Q: What does dielectric-dependent PBE0 give for a 4H-SiC channel with an a-Si0.6Al0.4O1.8 dielectric (remark: a learned potential made the glass)?
A: The calculated forbidden gap width of the dielectric is 8.708 eV.